Calculated properties

Formula, Case, Theory, Remark, Number of unpaired electrons outside 4f shells in charge state +1, Number of unpaired electrons outside 4f shells in charge state 0
clinoenstatite-type MgGeO₃, "Nd substituting for Mg, at (0, 0.73, 0.25) on a 4e lattice site", r2SCAN with HSE06 band edges, further charges may be stable, 0.00, 1